DFT results

BEEF-vdW predicts that an In-on-Sr substitution in scheelite-type strontium molybdate (I41/a) (1 in 4) has a net spin moment of the cell of 0.999 μB and a largest spin moment on one atom of 0.447 μB.
DFT-r2SCAN gives an Au-on-W substitution in tetragonal tungsten trioxide (P-421m) (12.5% Au) (remark: doubtful) a net spin moment of the cell of 1 μB.
r2SCAN+D3(BJ)-ATM gives a F-on-O substitution in cubic Ba2IrZnO6 (Fm-3m) (1 in 18) (remark: not the ground state) a net spin moment of the cell of 8 μB and a largest spin moment on one atom of 1.237 μB.
AM05 predicts that a Fe-on-Mg substitution in wurtzite-stannite MgCu2SiSe4 (1 in 8) has a net spin moment of the cell of 4 μB and a largest spin moment on one atom of 3.370 μB.
DFT-r2SCAN gives a Zn-on-Fe substitution in tetragonal Fe2AlGe (P4/mmm) (1 in 16) (remark: doubtful: two programs disagree under PBEsol) a net spin moment of the cell of 1.254 μB.
DFT-r2SCAN predicts that the neutral Ag vacancy in tetragonal potassium tetrafluoroargentate(III) (I4/mcm) (24-atom cell) has a net spin moment of the cell of 3 μB and a largest spin moment on one atom of 0.593 μB.
r2SCAN+D3(BJ)-ATM predicts that the neutral Al vacancy (site 3 of 5) in orthorhombic ordered Ga0.125Al0.875N (Amm2) (48-atom cell) (remark: doubtful: the moment doesn't fit the electron count, so bands are partly filled on this k-mesh) has a net spin moment of the cell of 0.883 μB and a largest spin moment on one atom of 0.413 μB.
r2SCAN+rVV10 predicts that a Co-on-In substitution in chalcopyrite copper indium diselenide (1 in 10) (remark: doubtful: the moment doesn't fit the electron count, so bands are partly filled on this k-mesh) has a net spin moment of the cell of 2.116 μB and a largest spin moment on one atom of 2.283 μB.
DFT-PBEsol gives Si substituting for In (site 1 of 8) in In4P3As (Pm) (1 in 16) (remark: doubtful: the moment doesn't fit the electron count, so bands are partly filled on this k-mesh) a net spin moment of the cell of 0.552 μB and a largest spin moment on one atom of 0.060 μB.
DFT-r2SCAN gives a Br-on-O substitution (site 2 of 3) in Ruddlesden–Popper Sr3Ti2O7 (1 in 14) (remark: doubtful) a net spin moment of the cell of 0.254 μB and a largest spin moment on one atom of 0.094 μB.
PBE0 gives a Re-on-Zn substitution in pyrite-type zinc peroxide (1 in 8) a net spin moment of the cell of 7 μB and a largest spin moment on one atom of 0.814 μB.
DFT-r2SCAN gives a Na-on-Sn substitution in LiNbO3-type zinc metastannate (25% Na) a net spin moment of the cell of 3 μB and a largest spin moment on one atom of 0.464 μB.
r2SCAN+D3(BJ)-ATM predicts that a Zr-on-Zn substitution in wurtzite zinc selenide (P63mc) (1 in 24) (remark: doubtful: the moment doesn't fit the electron count, so bands are partly filled on this k-mesh) has a net spin moment of the cell of 1.794 μB and a largest spin moment on one atom of 1.006 μB.
DFT-r2SCAN gives a F-on-O substitution (site 1 of 7) in monoclinic Al2Ti2GeO9 (C2/m) (1 in 18) a net spin moment of the cell of 1 μB and a largest spin moment on one atom of 0.277 μB.
r2SCAN+D3(BJ) predicts that In substituting for Zr in SrZrO3 (Pnma) (1 in 8) has a net spin moment of the cell of 1 μB and a largest spin moment on one atom of 0.126 μB.
DFT (LDA) predicts that the neutral N vacancy (site 2 of 3) in monoclinic Al4N3P (Pm) (32-atom cell) (remark: doubtful: the moment doesn't fit the electron count, so bands are partly filled on this k-mesh) has a net spin moment of the cell of 0.629 μB and a largest spin moment on one atom of 0.136 μB.
HISS predicts that Fe substituting for Ga in Ti2GaN (P63/mmc) (1 in 8) (remark: doubtful) has a net spin moment of the cell of 2.564 μB.
r2SCAN+rVV10 gives a Pb-on-Ag substitution (8-fold site) in monoclinic Rb2Ag4S3 (C2/m) (12.5% Pb) (remark: doubtful) a net spin moment of the cell of 0.200 μB and a largest spin moment on one atom of 0.033 μB.
Hartree-Fock gives the neutral Zr vacancy (8-fold site) in tetragonal Zr3PbO8 (I-42m) (24-atom cell) a net spin moment of the cell of 4 μB and a largest spin moment on one atom of 0.944 μB.
DFT (LDA) gives Ag substituting for Zn in ilmenite-type ZnSiO3 (R-3) (1 in 8) a net spin moment of the cell of 0.999 μB and a largest spin moment on one atom of 0.432 μB.
DFT-HSE06 predicts that a neutral Cu interstitial in rhombohedral InAl4As4Sb (R3m) (40-atom cell) (remark: doubtful) has a net spin moment of the cell of 0.250 μB and a largest spin moment on one atom of 0.042 μB.
DFT-PBEsol predicts that a neutral Ga-on-As antisite (site 4 of 6) in In2Ga5As6Sb (Imm2) (28-atom cell) (remark: doubtful) has a net spin moment of the cell of 0.098 μB.
vdW-DF-C09 predicts that a Re-on-Mg substitution in cubic magnesium germanide (1 in 16) (remark: doubtful: the moment doesn't fit the electron count, so bands are partly filled on this k-mesh) has a net spin moment of the cell of 1.37 μB and a largest spin moment on one atom of 0.915 μB.
r2SCAN+rVV10 predicts that triclinic FeGe5N6O3 (P1) (far pair) has a net spin moment of the cell of 8 μB and a largest spin moment on one atom of 3.372 μB.